DFT results

Within SOGGA11, cadmium replacing zinc (site 1 of 5) in Ir1 Zn15 in P-6m2 (site fraction 1/45) is found to have an electronic DOS in a window of about ±0.4 eV centered on the Fermi energy of 0.229 states/eV per atom. scandium monoselenide (ScSe) in P6_3/mmc was studied in r2SCAN, where its electronic DOS in a window of about ±0.4 eV centered on the Fermi energy equals 0.632 states/eV per atom. A neutral Co vacancy in RuCo2Al3 in P4/mmm (24-atom cell) was studied in r2SCAN, where its electronic DOS in a window of about ±0.4 eV centered on the Fermi energy equals 0.462 states/eV per atom. Within r2SCAN, a neutral Al-on-Mg antisite in Mg2Pt4AlSi3 in P-4m2 (40-atom cell) is found to have an electronic DOS in a window of about ±0.4 eV centered on the Fermi energy of 0.378 states/eV per atom. A neutral scandium vacancy in Mg1 Ni1 Sc2 in P4/mmm (32-atom host supercell) was studied in HSE06, where its electronic DOS in a window of about ±0.4 eV centered on the Fermi energy equals 0.523 states/eV per atom. A neutral Au interstitial in Sr2Au3Zn4Al in P-4m2 (30-atom cell) was studied in LDA, where its electronic DOS in a window of about ±0.4 eV centered on the Fermi energy equals 0.439 states/eV per atom. Within r²SCAN+rVV10, lanthanum replacing strontium in As2 Cu1 Pd1 Sr2 in P-6m2 (site fraction 1/8) (remark: doubtful) is found to have an electronic DOS in a window of about ±0.4 eV centered on the Fermi energy of 0.183 states/eV per atom. Within HISS, gold replacing palladium in Pd2 Ta3 in I4/mmm (with 25% gold) is found to have an electronic DOS in a window of about ±0.4 eV centered on the Fermi energy of 0.504 states/eV per atom. Ba2 Cu1 O3 in Immm was studied in vdW-DF3-opt2, where its electronic DOS in a window of about ±0.4 eV centered on the Fermi energy equals 0.127 states/eV per atom. Within HSE06, Co2 Fe5 Ni5 in C2/m (strained +2.25% in shear between [010] and [001]) is found to have an electronic DOS in a window of about ±0.4 eV centered on the Fermi energy of 0.302 states/eV per atom, a spin polarization around the Fermi energy of -32.65 % and a highest spin moment of any atom of 3.323 Bohr magnetons. Within HISS, As3 Te1 Y4 in P6_3/mmc is found to have an electronic DOS in a window of about ±0.4 eV centered on the Fermi energy of 0.211 states/eV per atom. Sn3Si8C3 in Cm was studied in PBEsol, where its electronic DOS in a window of about ±0.4 eV centered on the Fermi energy equals 0.201 states/eV per atom.